DFT results

Q: What does r2SCAN meta-GGA give for Ba2Pd2Sn (space group Fdd2)?
A: The Ba 5d contribution to N(E_F) in states per eV per Ba atom is 0.096, the Pd 4d contribution to N(E_F) in states per eV per Pd atom is 0.020, the Sn 5s contribution to N(E_F) in states per eV per Sn atom is 0.003 and the Sn 5p contribution to N(E_F) in states per eV per Sn atom is 0.054.

Q: What does r2SCAN meta-GGA give for Zr3P2 (space group Pnma, No. 62)?
A: The Zr 4d contribution to N(E_F) in states per eV per Zr atom is 0.68 and the P 3p contribution to N(E_F) in states per eV per P atom is 0.079.

Task: estimate the r2SCAN meta-GGA result for Y6Mg2C (space group C2/m).
Answer: Y 4d contribution to N(E_F) in states per eV per Y atom 0.53 and C 2p contribution to N(E_F) in states per eV per C atom 0.047

Task: estimate the r2SCAN meta-GGA result for Sc4SiC2S (space group P-6m2).
Answer: Sc 3d contribution to N(E_F) in states per eV per Sc atom 0.066, Si 3p contribution to N(E_F) in states per eV per Si atom 0.35, C 2p contribution to N(E_F) in states per eV per C atom 0.009 and S 3p contribution to N(E_F) in states per eV per S atom 0.003

Q: What does r2SCAN meta-GGA give for Sc2RhPt9 (space group P4/mmm)?
A: The Sc 3d contribution to N(E_F) in states per eV per Sc atom is 0.22, the Rh 4d contribution to N(E_F) in states per eV per Rh atom is 1.70 and the Pt 5d contribution to N(E_F) in states per eV per Pt atom is 0.83.

Q: What does r2SCAN meta-GGA give for Ni6RhPt (space group P4/mmm)?
A: The Ni 3d contribution to N(E_F) in states per eV per Ni atom is 1.21, the Rh 4d contribution to N(E_F) in states per eV per Rh atom is 0.81 and the Pt 5d contribution to N(E_F) in states per eV per Pt atom is 0.58.

Q: What does r2SCAN meta-GGA give for Ba2Ru2Ge2C (space group C2/m)?
A: The Ba 5d contribution to N(E_F) in states per eV per Ba atom is 0.26, the Ru 4d contribution to N(E_F) in states per eV per Ru atom is 0.44, the Ge 4s contribution to N(E_F) in states per eV per Ge atom is 0.022, the Ge 4p contribution to N(E_F) in states per eV per Ge atom is 0.25 and the C 2p contribution to N(E_F) in states per eV per C atom is 0.12.

Task: estimate the r2SCAN meta-GGA result for Ba2PtZn6 (space group P-3m1, No. 164).
Answer: Ba 5d contribution to N(E_F) in states per eV per Ba atom 1.11, Pt 5d contribution to N(E_F) in states per eV per Pt atom 0.19 and Zn 3d contribution to N(E_F) in states per eV per Zn atom 0.007